PtRuNi₂Si₂ (P4mm) by PET-OMat-S (machine-learned potential) => unit cell volume 75.55 Å³, number of formula units Z 1
CrGa (Pm-3m) by DFT-r2SCAN => unit cell volume 29.47 Å³, number of atoms in the cell 2
In4GaAs3Sb2 (R3m) by r2SCAN+D3(BJ) => unit cell volume (hexagonal axes, 30 atoms) 886.8 Å³, volume per atom 29.56 Å³
WC-type MoC by OFR2 => unit cell volume 20.64 Å³, number of formula units Z 1
AgGaSn2 (P4/mmm) by r2SCAN+D3(BJ) => unit cell volume 86.75 Å³, number of atoms in the cell 4
GdZnIn (P63/mmc) by DFT-r2SCAN => unit cell volume 137.5 Å³, number of atoms in the cell 6
YMoSn (P4/nmm) by DFT-r2SCAN => unit cell volume (Z = 2) 135.1 Å³
CI₂Se₄ (Pna2₁) by PET-OMat-S+D3(BJ) (machine-learned potential) (remark: doubtful: it relaxed to a cell whose proportions differ from the given one's by over 8%) => unit cell volume 821.3 Å³, number of formula units Z 4
NbB₃ (R-3m) by WC => unit cell volume (hexagonal axes, 24 atoms) 234.4 Å³
Bi₄SbO₄I (C2/m) by SevenNet-0 (machine-learned potential) => unit cell volume (20 atoms) 437.2 Å³, volume per atom 21.86 Å³
Rh₃InPbS₂ (R-3m) by r2SCAN+rVV10 => unit cell volume (hexagonal axes) 381.8 Å³, number of atoms in the cell 21
Cr3Si-type Mo₃Pt by PET-OMat-S (machine-learned potential) => unit cell volume 125.3 Å³, number of formula units Z 2
MgCo₁₀Zn₄Si₅ (P4/mmm) by DFT-r2SCAN => unit cell volume (20 atoms) 221.4 Å³
CaZrTi2O7 (C2) by rigid-ion Morse (force field) (remark: doubtful: it relaxed to a cell whose proportions differ from the given one's by over 8%) => unit cell volume (Z = 2) 316.5 Å³
1T-SiTe₂ by r2SCAN+D3(BJ) => unit cell volume (3 atoms) 83.27 Å³
ZrSc₃Ag₄Ga₄ (C2/m) by DFT-r2SCAN => unit cell volume (24 atoms) 441.5 Å³